First-principles data

r²SCAN gives Ni$_{15}$PdZn$_4$ intermetallic [P4/mmm] a mean Bader effective charge Q$_B$ of Ni of -0.06 e, a mean Bader effective charge Q$_B$ of Pd of -0.35 e and a mean Bader effective charge Q$_B$ of Zn of 0.32 e.
r²SCAN predicts that Mo3Mn [Pm-3n] has a mean Bader effective charge Q$_B$ of Mo of -0.02 e and a mean Bader effective charge Q$_B$ of Mn of 0.05 e.
r²SCAN+rVV10 predicts that rubidium copper scandium selenide (RbCuScSe$_3$) [Cmcm] has a mean Bader effective charge Q$_B$ of Rb of 0.81 e, a mean Bader effective charge Q$_B$ of Cu of 0.39 e, a mean Bader effective charge Q$_B$ of Sc of 1.78 e and a mean Bader effective charge Q$_B$ of Se of -0.99 e.
r²SCAN predicts that Y$_4$MgAgAl$_2$ intermetallic [R$\bar{3}$m] has a mean Bader effective charge Q$_B$ of Y of 1.39 e, a mean Bader effective charge Q$_B$ of Mg of 0.68 e, a mean Bader effective charge Q$_B$ of Ag of -1.57 e and a mean Bader effective charge Q$_B$ of Al of -2.33 e.
r²SCAN predicts that hafnium zirconium nitride (Hf$_5$Zr$_2$N$_2$) [C2/m] has a mean Bader effective charge Q$_B$ of Hf of 0.63 e, a mean Bader effective charge Q$_B$ of Zr of 0.56 e and a mean Bader effective charge Q$_B$ of N of -2.08 e.
r²SCAN+rVV10 predicts that C$_{14}$H$_{12}$O$_2$ [P$\bar{1}$] has a mean Bader effective charge Q$_B$ of C of 0.12 e, a mean Bader effective charge Q$_B$ of H of 0.06 e and a mean Bader effective charge Q$_B$ of O of -1.21 e.
r²SCAN predicts that Cr$_6$CN$_3$ [R3] has a mean Bader effective charge Q$_B$ of Cr of 1.08 e, a mean Bader effective charge Q$_B$ of C of -1.63 e and a mean Bader effective charge Q$_B$ of N of -1.61 e.
r²SCAN+U gives radium cobalt fluoride (Ra$_2$CoF$_6$) [I4/mmm] a mean Bader effective charge Q$_B$ of Ra of 1.76 e, a mean Bader effective charge Q$_B$ of Co of 1.52 e and a mean Bader effective charge Q$_B$ of F of -0.84 e.